DFT results

Cd$_{2}$Ti (P6/mmm, no. 191); DFT (LDA); near-Fermi-level density of states (DOS, window half-width ≈ 0.2 eV): 0.940 states/eV per atom; Fermi velocity averaged over the Fermi surface: 2.961 10⁵ m/s; largest local magnetic moment (spin contribution): 0.000 μB
LaCoAl6 (P4/mmm); DFT (r2SCAN); volume per atom: 18.5 A^3/atom
AgF$_{3}$Mg (Pnma, no. 62); DFT (r2SCAN); vibrational free energy F$_{vib}$ at T = 50 K: 46 meV per atom; vibrational free energy F$_{vib}$ at T = 100 K: 42 meV per atom; vibrational free energy F$_{vib}$ at T = 200 K: 28 meV per atom; vibrational free energy F$_{vib}$ at T = 298 K: 3 meV per atom; vibrational free energy F$_{vib}$ at T = 600 K: -111 meV per atom; vibrational free energy F$_{vib}$ at T = 1000 K: -320 meV per atom
F$_{5}$Mn$_{6}$O$_{7}$ (P1, no. 1); r2SCAN+U; electron DOS mass m$_{de}$: 12 m_0; effective density of states for electrons at T = 300 K: 1e+21 cm⁻³; separation between the lowest conduction band and the next one of the same spin: 0.18 eV; effective mass (holes): 15 m_0; m$_{dh}$*: 9.7 m_0; VB effective density of states at 300 K: 7.6e+20 cm⁻³
Pd$_{4}$TiZn$_{3}$ (Im$\bar{3}$m, no. 229); DFT (r2SCAN) (remark: the magnetic order is undecided); maximum magnetic moment on an individual atom: 0.81 μB; μ_0M_s: 0.10 T; magnitude of the spin polarization at the Fermi level: 48 %; min(E$_{non}$-FM) − E$_{FM}$: 3 meV per magnetic atom
YMgZn17 (R3m); DFT (r2SCAN); volume-normalized absorption cross section of a small nanosphere in water (400–700 nm): 8.0 μm²/μm³; volume-normalized absorption cross section of a small nanosphere in water (700–1350 nm): 3.1 μm²/μm³
CdCu$_{2}$GeSe$_{2}$Te$_{2}$ (Fmm2, no. 42), substitutional Sb on the Ge site (Sb$_{Ge}$); r2SCAN+rVV10 with HSE06 band edges; unpaired electron number in the q = +1 state: 0.00; unpaired electron number in the q = 0 state: 1
Au$_{3}$Ga$_{4}$RhY$_{2}$ (P$\bar{4}$m2, no. 115); DFT (r2SCAN); electron occupation of the 4d subshell per yttrium atom: 2.0; centroid of the occupied Y 4d PDOS (E$_{F}$ = 0): -2.62 eV; electron occupation of the 4d subshell per rhodium atom: 8.4; centroid of the occupied Rh 4d PDOS (E$_{F}$ = 0): -2.53 eV; electron occupation of the 5d subshell per gold atom: 9.5; centroid of the occupied Au 5d PDOS (E$_{F}$ = 0): -5.61 eV